Task: estimate the r²SCAN result for Sn on Ga's site next to W on In's site in InGaZnO4 in P2/m (an ordered alloy) (remark: Sn_Ga–W_In(+3) can rearrange into a lower defect; Sn_Ga–W_In(+2) can rearrange into a lower defect).
Answer: (3+/2+) triple donor level above the valence band 1.47 eV

Q: What does HSE06 give for Br on C's site in C in Fd-3m?
A: The (0/-) acceptor level above the valence band is 4.23 eV and the (0/-) acceptor level below the conduction band is 1.07 eV.